Computed values

Crystal, Symmetry, Method, 5p orbital population per Sn atom (occupied states), Occupied Sn 5p band centre relative to EF [eV]
ZrNb2Sn, Cmcm, r²SCAN, 3.0, -2.80